## tetragonal CdTe2Zn in I-42d, tetragonal
DFT (PBEsol) results
unit-cell volume: 494.3 Å³
number of formula units Z: 4

## cubic AlPt2Zn in Fm-3m, cubic
r2SCAN meta-GGA results
unit-cell volume: 228.2 Å³
number of formula units Z: 4
volume per atom: 14.26 Å³

## tetragonal La3N3O4Si2 in I-4m2, tetragonal
DFT (PBEsol) results
conventional cell volume (Z = 2): 279.6 Å³

## cubic FLa4NO12Ti4 in F-43m, cubic
r²SCAN+U results
volume of the conventional unit cell: 1145 Å³
number of atoms in the cell: 88
volume per atom: 13.01 Å³

## orthorhombic Cd2Mg2S3Se in Pmc21, orthorhombic
r²SCAN+rVV10 results
unit cell volume: 392.3 Å³
number of formula units Z: 2

## tetragonal B2Ni2Ta in I4/mmm, tetragonal
DFT (PBEsol) results
conventional cell volume (10 atoms): 95.00 Å³

## orthorhombic Ag2SeSiTe2 in Cmc21, orthorhombic
r²SCAN+rVV10 results
cell volume: 668.6 Å³
number of atoms in the cell: 24

## orthorhombic HfSe8Ti2Zr in Pmm2, orthorhombic
CHGNet 0.3.0 (machine-learned potential) results
unit cell volume: 296.4 Å³
number of atoms in the cell: 12
volume per atom: 24.70 Å³